Simulation summary

- NaCu4S4 (P-3m1): r²SCAN volume of the conventional unit cell (Z = 1) 150.8 Å³
- ordered Ca0.5Sr0.5F (C2/m): HSE conventional cell volume (8 atoms) 182.1 Å³
- HoAu2Zn9 (I41/amd): r²SCAN unit cell volume (48 atoms) 766.6 Å³
- TiSnS3Se (P3m1): PBE+D3(BJ) volume of the unit cell (Z = 1) 126.8 Å³